| Crystal | Symmetry | Theory | Result |
|---|---|---|---|
| YbAgGe | No. 189 | r2SCAN+D3 | unit cell volume 181.4 Å³; number of atoms in the cell 9; volume per atom 20.16 Å³ |
| Heusler Rh2MnSn | No. 225 | DFT (r2SCAN) | unit cell volume 244.5 Å³; number of atoms in the cell 16 |
| CdSnSeTe | No. 160 | DFT (PBEsol) | cell volume V (hexagonal axes, 12 atoms) 416.5 Å³; volume per atom 34.71 Å³ |
| ThTi2O6 | C2/c | DFT (r2SCAN) | unit-cell volume 438.1 Å³; number of formula units Z 4 |